First-principles data

r2SCAN+rVV10 predicts that K2HgAuCl6 in C2/m has a splitting between the top valence band and the next same-spin band of 1.52 eV.

DFT-r2SCAN predicts that AgIrF6 in R-3 has a splitting between the top valence band and the next same-spin band of 0.12 eV.

DFT-r2SCAN predicts that trigonal Rb₃Na₂PuF₉ in P-3m1 has a splitting between the top valence band and the next same-spin band of 0.23 eV and an absolute VBM↑–VBM↓ separation of 0.44 eV.

DFT-r2SCAN predicts that Fe(N2H4)(PO4) in Pccn has a splitting between the top valence band and the next same-spin band of 0.13 eV.